monoclinic Mg2GaAl in C2/m by DFT (r2SCAN) → formation enthalpy -0.06 eV/atom
KNa4I5 in R-3m by PET-MAD-S 1.6 (machine-learned potential) → formation enthalpy -1.65 eV/atom